Simulation summary

Ba2 In2 O10 S1 Si3 (Pca21)
functional: an estimate of Ce³⁺'s light (r2SCAN+U ΔSCF and a learned potential's force constants)
estimated Ce³⁺ Stokes shift: 0.20 eV
predicted full width at half maximum of each of the two Ce³⁺ emission sub-bands at room temperature: 182 meV

alpha-gadolinium metaborate
functional: an estimate of Ce³⁺'s light (r2SCAN+U ΔSCF and a learned potential's force constants)
estimated Ce³⁺ Stokes shift: 0.36 eV
predicted full width at half maximum of each of the two Ce³⁺ emission sub-bands at room temperature: 246 meV